Calculated properties

Mo2CrSi in P42/mmc / r²SCAN (remark: The state that began with all its spins parallel has lost its moments, and lies 177 meV per spin above this order in r2SCAN, which is far less than parallel spins do in the model. So its spins don't follow the model, and none of these values can be relied on) / mean-field estimate of the ordering temperature 1800 K / Weiss temperature θ_W -1500 K / total magnon bandwidth W_mag 565 meV / maximum magnon velocity 190 km/s
(01-11)-oriented Cu2S surface in P-3m1, No. 164 / r²SCAN+rVV10 (remark: perhaps lowered by a distortion) / surface energy 0.32 J m⁻²
1T-ZrSe2 in P-3m1, No. 164, zirconium self-interstitial / r²SCAN+rVV10 with HSE06 band edges (remark: further charges may be stable) / transition level (+4/+3) above E_v 0.82 eV / transition level (+4/+3) below E_c 0.14 eV / triple donor level (+3/+2) above E_v 0.89 eV / triple donor level (+3/+2) below E_c 0.08 eV / double donor level (+2/+1) above E_v 0.93 eV / double donor level (+2/+1) below E_c 0.03 eV
cubic ZrAl3 / r²SCAN / 11 component of the elastic stiffness tensor in Voigt notation 197 GPa / 12 component of the elastic stiffness tensor in Voigt notation 67.9 GPa / 44 component of the elastic stiffness tensor in Voigt notation 79.6 GPa
Rb2In2Sb2O in C2/m, No. 12 / r²SCAN+rVV10 / b-axis hole mass m_h,b 0.21 m0 / hole mass 7° off the c-axis 3.2 m0 / hole effective mass m_h* at 7° from the (100) normal 8.5 m0
CuInHfSe3 in P21/m, No. 11 / r²SCAN shifted to the HSE06 gap / calculated onset energy in excess of the band gap E_g 0.38 eV / threshold energy for direct absorption of 10 per micrometer 2.52 eV / 589 nm absorption coefficient due to k-conserving transitions 4.5 per μm / ideal solar cell efficiency for a 0.5 μm thick absorber with direct absorption only 21.5 %
Mg5In4Sn in P4/mmm / r²SCAN / DOS(E_F) 0.35 per eV per atom
RbEuF3 in R-3c, No. 167 / HSE06 / calculated smallest valence-to-conduction band separation at the same k-point 1.65 eV
W(111) (Pm-3n) grown on SnS2(0001) (P-3m1) / r²SCAN+rVV10 / minimum interfacial distance 2.38 Å / interface dipole potential -1.32 eV
TbZnPO in R-3m, No. 166 / r²SCAN / zz component of the O electric-field-gradient tensor in its principal axis system -1.76 ×10²¹ V/m² / O quadrupolar asymmetry parameter η_Q 0.00 / modulus of the oxygen nuclear quadrupole coupling e²Qq/h 1.09 MHz / highest nuclear quadrupole resonance frequency of oxygen 0.327 MHz
FeSn2F6 in P-1, No. 2 / r²SCAN+U+rVV10 / average volume of iron atoms by Bader partitioning 11.3 Å³ / average volume of tin atoms by Bader partitioning 19.4 Å³ / average volume of fluorine atoms by Bader partitioning 13.5 Å³
BaZn2V2O8 in P-3 / r²SCAN / shear modulus 20.1 GPa / tensile modulus 55.3 GPa / Poisson's ratio 0.37 / volumetric mass density 3.80 g/cm^3 / bulk modulus (K) 72.2 GPa / universal anisotropy factor A_U 0.47
NaCuCl4 in P21/c, No. 14 / r²SCAN+rVV10 / energy above the hull (EAH) 52 meV/atom / cohesive energy per atom 2.85 eV/atom / volumetric mass density 2.78 g/cm^3
MgCu2Ge in Cmcm, No. 63 / r²SCAN / volume-normalised absorption cross-section of a small spherical particle in water over 400–700 nm 19 μm²/μm³ / volume-normalised absorption cross-section of a small spherical particle in water over 700–1350 nm 4.9 μm²/μm³
bixbyite In2O3 in Ia-3, No. 206 / LAK / cell length a 10.249 Å; vs experiment: a = 10.118 Å (bulk)
TiTaB2 in Amm2, No. 38 / PBEsol+SOC / electron-phonon coupling strength 0.28 / percentage of the electron-phonon coupling constant λ from the three lowest branches 31 % / SC transition temperature (Tc) 0.00 K / anisotropic T_c 0.00 K / phonon-enhanced Sommerfeld coefficient 4.8 mJ/(K² mol of formula units) / spin-summed Fermi-level DOS 0.40 per eV per atom